Calculated properties

[DFT (r2SCAN)] Y5RhAu2 intermetallic (space group Pbam): spectral extent of optical hyperbolicity = 0.00 eV, average imaginary part of the interband relative permittivity (800–2500 nm) = 36
[DFT (r2SCAN)] LaPd5Ga7 (space group Imm2): spectral extent of optical hyperbolicity = 0.00 eV, average imaginary part of the interband relative permittivity (800–2500 nm) = 53
[DFT (r2SCAN)] Ba3Pt4In2Ga2 (space group P-3m1): spectral extent of optical hyperbolicity = 0.00 eV, average imaginary part of the interband relative permittivity (800–2500 nm) = 31
[DFT (r2SCAN)] CaMg9Pt2 (space group I41/amd): spectral extent of optical hyperbolicity = 0.00 eV, average imaginary part of the interband relative permittivity (800–2500 nm) = 49